## Nb5 O7 (P4/mmm)
r2SCAN, harmonic, at constant volume results
C_V(298 K) from r2SCAN harmonic phonons: 234 J/(mol K)

## Cl4 K2 Pt1 (P4/mmm)
DFT (PBEsol) results
298.15 K entropy: 277.06 J/(mol K)

## Ca1 Ce3 Cs3 S8 (R-3m)
r2SCAN+rVV10 results
energy above the convex hull: 35 meV atom⁻¹
E_coh: 4.84 eV per atom
density of states at the Fermi energy: 0.93 per eV per atom
bare linear specific-heat coefficient γ_b: 33.0 mJ/(mol K²)
ρ_calc: 3.91 g cm⁻³

## Co1 Rh8 (I4/mmm), external pressure of 4 GPa
PBEsol+DMFT results
electronic heat capacity coefficient: 42.219 mJ/(mol K²)